crystal  symmetry  functional  result
Ni  Fm-3m  rVV10  unit cell volume (4 atoms) 44.24 Å³
Ba3GeSe4  P4/mmm  DFT-r2SCAN  unit cell volume (Z = 1) 269.7 Å³
La3Y3PSb5  P1  DFT-PBEsol  unit cell volume 358.1 Å³; number of atoms in the cell 12; volume per atom 29.84 Å³
AlInB6N4P4  Pm, monoclinic  PBE+D3(BJ)  unit cell volume 206.6 Å³; number of atoms in the cell 16; volume per atom 12.91 Å³
Y2PS  R-3m, rhombohedral  r2SCAN+rVV10  unit cell volume (hexagonal axes, 12 atoms) 262.4 Å³; volume per atom 21.87 Å³
AlCrF6  Fm-3m, cubic  DFT-r2SCAN  unit cell volume 405.1 Å³; number of atoms in the cell 32; volume per atom 12.66 Å³
Ca2SnS4  Pbam, orthorhombic  r2SCAN+rVV10  unit cell volume 315.7 Å³; number of atoms in the cell 14; volume per atom 22.55 Å³
Sr8Bi5Cl  I-4, tetragonal  r2SCAN+rVV10  unit cell volume 1016 Å³; number of atoms in the cell 28
chalcopyrite copper gallium diselenide  -  DFT-PBE  unit cell volume 365.2 Å³; number of atoms in the cell 16; volume per atom 22.82 Å³
Cd2ZnS2Se  Imm2, orthorhombic  PET-MAD-S 1.6 (machine-learned potential)  unit cell volume (12 atoms) 292.2 Å³
Ba8LaZr6TaO24  Pm-3m, cubic  r2SCAN0  unit cell volume (40 atoms) 604.0 Å³
Ca2Pt2O5  P2_1/c, monoclinic  DFT-r2SCAN  unit cell volume 449.3 Å³; number of formula units Z 4
Zr2Fe3W  R-3m, rhombohedral  PET-OMat-S (machine-learned potential)  unit cell volume (hexagonal axes, 18 atoms) 272.3 Å³; volume per atom 15.13 Å³
Ti2NiAl5  P2  DFT-r2SCAN  unit cell volume 121.0 Å³; number of atoms in the cell 8; volume per atom 15.13 Å³
titanium dioxide(B)  -  DFT (LDA)  unit cell volume 277.1 Å³; number of formula units Z 8
PbSe3  P2_1/m, monoclinic  r2SCAN+rVV10  unit cell volume (8 atoms) 236.2 Å³; volume per atom 29.52 Å³
C32H22O2  P2_1/c, monoclinic  r2SCAN+D3(BJ)  unit cell volume 1048 Å³; number of formula units Z 2
In3CuAl3Ge2  P-62m, hexagonal  DFT-PBEsol  unit cell volume (9 atoms) 171.5 Å³; volume per atom 19.06 Å³
LiMn2HS2  I-4m2, tetragonal  DFT-r2SCAN  unit cell volume 195.1 Å³; number of formula units Z 2
Ba10SrLa  I4/mmm  MACE-MPA-0 (machine-learned potential)  unit cell volume 1403 Å³; number of formula units Z 2
RuNiCu2Al4  Cmmm  SevenNet-0 (machine-learned potential)  unit cell volume 208.2 Å³; number of formula units Z 2
rocksalt scandium arsenide  -  DFT-PBE  unit cell volume 164.9 Å³; number of atoms in the cell 8
K47Mg8Hg2I63  C2  r2SCAN+rVV10  unit cell volume 10690 Å³; number of atoms in the cell 240
CsAlTe2  Immm, orthorhombic  DFT-PBEsol  unit cell volume 643.1 Å³; number of atoms in the cell 16; volume per atom 40.20 Å³